DFT results

Compound, Space group, Method, Largest lasting moment of a d shell in the paramagnet [μB], Largest instantaneous moment of a d shell [μB], Mass enhancement of the quasiparticles
ScRu3B2, P6/mmm, PBEsol+DMFT, 0.109, 1.504, 1.176